Simulation summary

1. Al3Co2 in P-3m1: HISS elastic constant C33 320.8 GPa, elastic constant C44 75.66 GPa, Poisson's ratio from the Hill-averaged bulk and shear moduli 0.281, isotropic aggregate VP 7.375 km s⁻¹, transverse acoustic velocity vT in polycrystalline form 4.068 km s⁻¹, elastic Debye temperature θD 574.9 K
2. L12 FeNi3 in Pm-3m: r2SCAN+rVV10 elastic constant C33 306 GPa, elastic constant C44 152 GPa, elastic constant C66 152 GPa; vs lab value: C44 124 GPa (298 K)
3. zirconium nickel tin half-Heusler: r2SCAN+D4 elastic constant C33 262 GPa, elastic constant C44 74.5 GPa, elastic constant C66 74.5 GPa
4. O9PbTa7 in P4/mmm: HSE06 elastic constant C33 388.6 GPa, elastic constant C44 90.25 GPa, Poisson's ratio from the Hill-averaged bulk and shear moduli 0.268, isotropic aggregate VP 5.766 km s⁻¹, transverse acoustic velocity vT in polycrystalline form 3.247 km s⁻¹, elastic Debye temperature θD 461.7 K
5. Ti4Zr in I4/m: PBEsol elastic constant C33 131.6 GPa, elastic constant C44 59.68 GPa, isotropically averaged Drude plasma energy 3.600 eV, basal-plane Drude plasma energy ħω_p 3.648 eV, unscreened plasma frequency along c 3.502 eV, directionally averaged resistivity–mean free path product 11.10 10⁻¹⁶ Ω m²
6. barium magnesium fluoride in Cmc21: B3LYP elastic constant C33 97.9 GPa, elastic constant C44 21.4 GPa, elastic constant C66 29.9 GPa
7. potassium lead chloride in P21/c: vdW-DF3-opt2 (remark: it relaxed far from the starting structure) elastic constant C33 39.2 GPa, elastic constant C44 13.0 GPa, elastic constant C66 16.9 GPa
8. F6GaGeTl in P3: r2SCAN elastic constant C33 14.07 GPa, elastic constant C44 10.54 GPa, Poisson's ratio from the Hill-averaged bulk and shear moduli 0.271, isotropic aggregate VP 2.675 km s⁻¹, transverse acoustic velocity vT in polycrystalline form 1.498 km s⁻¹, elastic Debye temperature θD 194.1 K
9. monazite lanthanum phosphate: r2SCAN0 elastic constant C33 194 GPa, elastic constant C44 49.9 GPa, elastic constant C66 50.0 GPa
10. alpha-calcium fluoride: PBE elastic constant C33 154 GPa, elastic constant C44 28.7 GPa, elastic constant C66 28.7 GPa; vs lab value: C44 33.9 GPa (293 K), C66 33.8 GPa (fluorite, single crystal)
11. Bi4Se7Sn in P-3m1: rVV10 elastic constant C33 49.35 GPa, elastic constant C44 26.93 GPa, Poisson's ratio from the Hill-averaged bulk and shear moduli 0.260
12. Al5IrRh4 in P4/m: PBEsol elastic constant C33 340.4 GPa, elastic constant C44 124.6 GPa, Poisson's ratio from the Hill-averaged bulk and shear moduli 0.285, isotropic aggregate VP 6.273 km s⁻¹, transverse acoustic velocity vT in polycrystalline form 3.440 km s⁻¹, elastic Debye temperature θD 483.5 K